With r²SCAN, we obtain for La6RhGe2S14 (No. 1) a gap slope with pressure of -27.4 meV/GPa, a theoretical gap slope with log volume of 1.72 eV, a theoretical least direct gap slope with log volume of 1.15 eV, a log moment slope with log volume of 0.06 and a hydrostatic bulk modulus of 62.7 GPa.

With r2SCAN+U, we obtain for FeAlTiO5 (No. 36) a gap slope with pressure of -1.5 meV/GPa, a theoretical gap slope with log volume of 0.31 eV, a theoretical least direct gap slope with log volume of 0.18 eV, a log moment slope with log volume of 0.05 and a hydrostatic bulk modulus of 200 GPa.

Calculations on Tutton salt Tl2Mn(SO4)2·6H2O with r2SCAN+U+rVV10 yield a gap slope with pressure of -18.9 meV/GPa, a theoretical gap slope with log volume of 0.56 eV, a theoretical least direct gap slope with log volume of 0.46 eV, a log moment slope with log volume of 0.00 and a hydrostatic bulk modulus of 29.8 GPa.

With r²SCAN, we obtain for NaLaW2O8 (I-4) a gap slope with pressure of 3.6 meV/GPa, a theoretical gap slope with log volume of -0.26 eV, a theoretical least direct gap slope with log volume of 0.14 eV and a hydrostatic bulk modulus of 71.4 GPa.

Calculations on TlCuTiTe3 (No. 11) with r2SCAN+rVV10 yield a gap slope with pressure of -15.7 meV/GPa, a theoretical gap slope with log volume of 0.55 eV, a theoretical least direct gap slope with log volume of 0.49 eV and a hydrostatic bulk modulus of 34.8 GPa.

With r2SCAN+rVV10, we obtain for C4H6CdN8S2 (No. 14) a gap slope with pressure of 12.0 meV/GPa, a theoretical gap slope with log volume of -0.29 eV and a hydrostatic bulk modulus of 24.3 GPa.

With r2SCAN+U, we obtain for CaNi2F6 (No. 162) a gap slope with pressure of 7.0 meV/GPa, a theoretical gap slope with log volume of -0.60 eV, a theoretical least direct gap slope with log volume of -0.52 eV, a log moment slope with log volume of -0.01 and a hydrostatic bulk modulus of 85.4 GPa.

With r²SCAN, we obtain for lanthanum indate (No. 11) a gap slope with pressure of 28.4 meV/GPa, a theoretical gap slope with log volume of -2.03 eV, a theoretical least direct gap slope with log volume of -2.01 eV and a hydrostatic bulk modulus of 71.4 GPa.